First-principles data

r²SCAN run on Sc6AsS4 (Cmcm) finished: electrons per atom (filled shells, Sc 3d) = 2.0, band centre from the Fermi level (filled shells, Sc 3d) = -2.84 eV, electrons per atom (filled shells, As 4s) = 1.6, band centre from the Fermi level (filled shells, As 4s) = -11.60 eV, electrons per atom (filled shells, As 4p) = 4.1, band centre from the Fermi level (filled shells, As 4p) = -3.57 eV